Calculated properties

Compound; Space group; System; Method; Remark; Result
NiAs-type CrSe; P63/mmc; -; HSE06; -; calculated single-spin-channel band gap 2.90 eV
Sn4GeSe5; I4; -; r2SCAN + SOC; The undoped crystal's own electrons and holes change the coefficient by 10 μV/K or more up to 10¹⁹ per cm³ at 600 K and up to 10²⁰ at 900 K, and the second set's often at heavier doping and lower temperature too. Those values hang on the gap, and on giving electrons and holes the same relaxation time. r2SCAN usually makes a gap too narrow. HSE06 gives these bands a gap of 0.34 eV; "Seebeck coefficient Sa of the undoped material at 300 K -61 μV/K; Seebeck coefficient Sa of the undoped material at 600 K -8 μV/K; Seebeck coefficient Sa of the undoped material at 900 K 21 μV/K; intrinsic c-axis thermopower at 300 K -96 μV/K; intrinsic c-axis thermopower at 600 K -86 μV/K; intrinsic c-axis thermopower at 900 K -65 μV/K"
La2Rh2In3; C2/m; -; r2SCAN; metallic, and in good metals electrons carry most of the heat; "K/μ 3.05; longitudinal speed of sound 3.75 km/s; transverse speed of sound 1.79 km/s; Debye-averaged speed of sound 2.01 km/s; Debye temperature 209 K; minimum lattice contribution to the thermal conductivity 0.50 W/(m·K)"
InTe; R-3m; -; r2SCAN+rVV10 shifted to the HSE06 gap; -; "index of refraction at 589 nm for light polarized perpendicular to the c-axis 3.44; real part of the refractive index for E ∥ c at 589 nm 3.64"
GaBi; Fm-3m; -; r2SCAN+rVV10; -; density of electronic states at εF 0.53 per eV per atom
NaNd2RuO6; P21/c; at 300 K; r2SCAN; -; "κL,a 3.0 W/(m·K); lattice thermal conductivity along the b axis 3.5 W/(m·K); κph ∥ c 2.7 W/(m·K)"
Al2Se2IBr; Cm; -; r2SCAN+rVV10; -; Br 4p-band center vs. VBM (occupied states) -2.54 eV
Ti3NbFe8; R3m; -; r2SCAN + SOC; -; "magnetocrystalline anisotropy constant 0.16 MJ/m³; magneto-crystalline anisotropy energy E_MCA 0.020 meV per magnetic atom; μ₀H_a 0.40 T; magnetic hardness parameter 0.44; theoretical maximum energy product 197 kJ/m³; μ₀M_spin 1.02 T"
AlB2-type VB2; -; -; SCAN; -; mean density of states in a window of roughly ±0.4 eV centred on EF 0.373 states/eV per atom
KBaPtInTe4; I4/mcm; -; r2SCANh; -; calculated bandgap 1.6 eV
BeMgCd2Te2Se2; Cmm2; -; PBEsol+D3; -; hole effective mass mh* harmonically averaged over directions 0.270 m0
Hf2NbIn; P4/mmm; -; r2SCAN; -; "Vzz(Hf) 2.42 ×10²¹ V/m²; EFG asymmetry (Hf) 0.00; Hf NQCC (absolute value) 197 MHz; highest NQR transition frequency for Hf 42.3 MHz; Vzz(Nb) 11.3 ×10²¹ V/m²; EFG asymmetry (Nb) 0.00"
CrTi3C2N2; P3m1; -; PBEsol; -; "single-crystal elastic constant C33 671.8 GPa; single-crystal elastic constant C44 93.42 GPa; Hill-averaged Poisson ratio 0.283; longitudinal wave speed cL in a polycrystal 9.282 km/s; vt (polycrystal) 5.107 km/s; θD from the mean sound velocity 801.1 K"
γ-PdCl2; P21/c; holes; r2SCAN + SOC; The undoped crystal's own electrons and holes change the coefficient by 10 μV/K or more up to 10¹⁸ per cm³ at 600 K and up to 10¹⁹ at 900 K, and the second set's often at heavier doping and lower temperature too. Those values, of which some even have their sign reversed, hang on the gap, and on giving electrons and holes the same relaxation time. r2SCAN usually makes a gap too narrow. HSE06 gives these bands a gap of 2.08 eV; maximum PF/τ at 300 K with a Seebeck coefficient of at least 100 μV/K in magnitude 6.9 ×10¹⁰ W/(m K² s)
Hg2CdTe3; Imm2; -; r2SCAN+rVV10; -; "mass density 7.15 g/cc; energy relative to the most stable decomposition products 4 meV per atom; crystal binding energy relative to isolated atoms 2.00 eV atom⁻¹"
La3BiO2; I4/mmm; -; r2SCAN; -; "O NQCC (absolute value) 0.677 MHz; highest NQR transition frequency for O 0.203 MHz"
La2CuS4; P21/m; -; r2SCAN; -; "L* value 57; a* -3; b* -2; colour coordinate C* (CIELAB) 4"
MgHgSi2P4; I-4; -; r2SCAN; -; "hole Fröhlich polaron binding energy 13 meV; Fröhlich binding energy for electrons 10 meV"
SiGe–amorphous GaYO3 interface; -; -; r2SCAN; "a learned potential made the glass; this method failed its lab check"; "density of the insulating layer 4.961 g/cc; high-frequency dielectric constant of the insulator 3.523"
BaAgZn; P63/mmc; -; r2SCAN; -; "volume-normalised absorption cross-section of a small spherical particle in water over 400–700 nm 36 μm²/μm³; volume-normalised absorption cross-section of a small spherical particle in water over 700–1350 nm 6.2 μm²/μm³"
Sc2O2Te; P-3m1; -; HSE06; -; calculated bandgap 0.4 eV
CdZn4Te5; P3m1; Au replacing Cd; the study of a defect (r2SCAN+rVV10, against HSE06's band edges, with one trapped carrier's self-interaction removed); -; E_form (mid-gap Fermi level, growth conditions favoring the defect) 0.22 eV
Ba4Sn9Bi3; P63/mmc; -; r2SCAN; -; electronic density of states N(EF) with SO coupling 0.47 per eV per atom
RbHg2; Imma; (101) facet, Rb termination above 2 Hg; r2SCAN; -; direction-averaged surface stress (tensile positive) 0.3 N/m
GdAl22O34; P-1; -; HSE06; -; "electronic dielectric constant 2.92; refractive index n 1.71; double refraction 0.146; R (below Eg) 0.069; αel 56.8 Å³ per formula unit"
amorphous La2O3; -; P on O's site; HSE06; "this method missed its lab check; a learned potential made the glass; only 2 of 4 sites gave a value; often inside a band"; site-to-site standard deviation of the vertical transition level (+1 → 0) relative to the valence band maximum 0.08 eV
LiSrPuBr6; P-31c; -; r2SCAN+U; -; "mean net atomic charge of Li from Bader analysis 0.92 e; mean net atomic charge of Sr from Bader analysis 1.62 e; mean net atomic charge of Pu from Bader analysis 1.97 e; mean net atomic charge of Br from Bader analysis -0.75 e"
YPd2Al; P63/mmc; -; PBEsol; -; "single-crystal elastic constant C33 162.1 GPa; single-crystal elastic constant C44 40.25 GPa; Hill-averaged Poisson ratio 0.340; longitudinal wave speed cL in a polycrystal 4.798 km/s; vt (polycrystal) 2.363 km/s; θD from the mean sound velocity 300.0 K"
VMn4Al3; P4/mmm; -; r2SCAN + SOC; -; μ₀M_spin 1.14 T
MgPt2Al; P4/mmm; in the unit cell of MgAu2Al; BEEF-vdW; -; lowest zone-centre optic mode frequency (negative when imaginary) 47.62 cm⁻¹
BaPd2GeAs; I4/mmm; -; r2SCAN; -; "modulus of rigidity (G) 36 GPa; modulus of elasticity 94 GPa"
La3CoSi3; P-1; -; r2SCAN; -; "3p-projected electron count per Si site in the occupied bands 2.8; silicon 3p band centre (filled states only, Fermi level at zero) -2.60 eV"